Simulation summary

Cs$_{8}$HI$_{4}$Br$_{3}$ (space group R-3m, #166); r2SCAN+rVV10; cell volume (hexagonal axes) 2403 Å³; number of atoms in the cell 48
CsCl-type LiAu (space group Pm-3m, #221); DFT-PBEsol (remark: doubtful); cell volume 28.55 Å³; number of formula units Z 1
Cd$_{6}$SSe$_{5}$ (space group Cm, #8); DFT-PBE; cell volume (Z = 2) 694.6 Å³
V$_{3}$Ni$_{2}$ (space group I4/mmm, #139); DFT-PBEsol; cell volume (Z = 2) 117.4 Å³
Mg4NiCu (space group I422); PET-OMat-S (machine-learned potential); cell volume (12 atoms) 209.8 Å³
ScNi$_{2}$Ge (space group P6$_{3}$/mmc, #194); DFT (r2SCAN); cell volume (8 atoms) 113.0 Å³; volume per atom 14.12 Å³
Co$_{13}$Ga$_{3}$ (space group Amm2, #38); DFT (r2SCAN); cell volume 363.2 Å³; number of formula units Z 2
Mn$_{2}$TeO$_{6}$ (space group P2$_{1}$/c, #14); r2SCAN+U; cell volume (Z = 2) 193.9 Å³; volume per atom 10.77 Å³
Pt$_{2}$Ge$_{2}$TeS (space group P2$_{1}$, #4); vdW-DF3-opt2; cell volume 229.0 Å³; number of formula units Z 2
YNi4B (space group P6/mmm); DFT (r2SCAN); cell volume 145.8 Å³; number of formula units Z 2; volume per atom 12.15 Å³
Cs$_{2}$NiSnCl$_{6}$ (space group R-3m, #166); r2SCAN+rVV10; cell volume (hexagonal axes) 1740 Å³; number of atoms in the cell 60
Ni2MnS3 (space group P63/mcm); DFT (r2SCAN); cell volume 180.0 Å³; number of formula units Z 2
Sr2Lu2O5 (space group P21/m); DFT (r2SCAN); cell volume (72 atoms) 1055 Å³; volume per atom 14.65 Å³
Be2BPN4 (space group I-4); DFT (r2SCAN); cell volume (Z = 2) 115.5 Å³; volume per atom 7.220 Å³
Nb4Pt4In3Ga (space group I-42m); r2SCAN+rVV10; cell volume 469.0 Å³; number of formula units Z 2; volume per atom 19.54 Å³
ZnBeGe$_{2}$N$_{4}$ (space group I-4, #82); DFT (r2SCAN); cell volume (Z = 2) 163.7 Å³
Ba$_{2}$NF (space group R-3m, #166); DFT (r2SCAN); cell volume (hexagonal axes, Z = 3) 280.9 Å³; volume per atom 23.41 Å³
Sr$_{2}$Zn$_{2}$SiN$_{4}$ (space group P2$_{1}$/c, #14); DFT (r2SCAN); cell volume (36 atoms) 641.5 Å³
Al2PSb (space group P1); SevenNet-0 (machine-learned potential); cell volume 396.2 Å³; number of formula units Z 4
Ba$_{2}$Sc$_{2}$O$_{5}$ (space group P4/mmm, #123); hybrid DFT (HSE06); cell volume (9 atoms) 141.0 Å³; volume per atom 15.67 Å³
Ti$_{6}$In$_{2}$O (space group P-3m1, #164); N12; cell volume (9 atoms) 141.9 Å³
CaGeO$_{3}$ garnet; DFT (r2SCAN); cell volume 1938 Å³; number of atoms in the cell 160
MnPd$_{2}$Al$_{4}$ (space group R-3m, #166); DFT-PBEsol; cell volume (hexagonal axes, Z = 3) 310.6 Å³
MoReS$_{3}$Se (space group P3m1, #156); PBE+D3(BJ); cell volume 107.3 Å³; number of formula units Z 1; volume per atom 17.88 Å³